DFT (r2SCAN) run on TiAlB4 in P6/mmm finished: average volume per atom = 8.5 Å^3/atom
DFT (r2SCAN) run on MnCo2Ga3 in P-3m1 finished: maximum local magnetic moment = 3.39 Bohr magnetons, saturation magnetization = 0.77 T, unsigned degree of spin polarisation at EF = 9 %, energetic preference for ferromagnetism over the lowest-lying alternative ordering = 18 meV per magnetic atom
DFT (r2SCAN) run on La-Mg-Pt compound LaMg₁₁Pt in C2/m, No. 12 finished: second-order elastic constant C11 = 83.8 GPa, second-order elastic constant C12 = 29.2 GPa, second-order elastic constant C13 = 24.5 GPa, second-order elastic constant C22 = 80.9 GPa, second-order elastic constant C23 = 35.9 GPa, second-order elastic constant C33 = 84.8 GPa
DFT (r2SCAN) run on Ta₂Co₂GaSb (tantalum cobalt gallium antimonide) in I4̄2d, No. 122 finished: shear modulus = 103 GPa, elastic modulus = 262 GPa, lateral contraction ratio ν = 0.27, ρ = 11.4 g/cm³, B = 188 GPa, universal anisotropy index (5G_V/GR + KV/KR − 6) = 0.03
DFT (r2SCAN) run on V-Cr-Co compound V₄Cr₃Co in Pmmm, No. 47 finished: mean Bader effective charge QB of V = 0.58 e, mean Bader effective charge QB of Cr = -0.40 e, mean Bader effective charge QB of Co = -1.15 e
DFT (r2SCAN) run on Ca2GeO4 in Pnma finished: temperature derivative of the conduction band minimum energy at 300 K without thermal expansion = -0.30 meV/K, zero-point shift ΔE_CBM excluding lattice expansion = -187 meV, CB edge energy shift ΔEc at 300 K excluding lattice expansion = -232 meV
PET-OMat-S (machine-learned potential) run on Zn₃InSnSe₂ (zinc indium tin selenide) in R3̄m, No. 166 finished: lowest zone-centre optic mode frequency (negative when imaginary) = -43.00 cm^-1
r2SCAN+rVV10 run on CoAl(110) deposited on MgF₂(100) (remark: this method failed a lab check: a work of adhesion's change between two substrates) finished: reversible work per unit area to separate the interface into two free surfaces = 0.34 J/m^2, work of adhesion (capped at twice the metal surface energy) = 0.34 J/m^2, contact angle (CA) = 151 deg
r2SCAN+rVV10 run on Ag₃AsSe₄ in I4̄2m, No. 121 (remark: has imaginary modes) finished: softest phonon mode frequency (negative if unstable) = -24 cm^-1
DFT (r2SCAN) run on Er2Cu(SO4)2(TeO3)2 in P-1, at 300 K finished: upper cut-off frequency enclosing 50% of the integrated spectral thermal conductivity κ(ω) for 100 nm grains = 53 cm^-1, upper cut-off frequency enclosing 90% of the integrated spectral thermal conductivity κ(ω) for 100 nm grains = 275 cm^-1
r2SCAN+D4 run on AgBi3 in Imm2, (101) surface (remark: perhaps lowered by a distortion) finished: surface energy σ = 0.44 J/m^2
GAM run on Al₂In₂NSb₃ in P4̄m2, No. 115 finished: lowest zone-centre optic mode frequency (negative when imaginary) = 40.55 cm^-1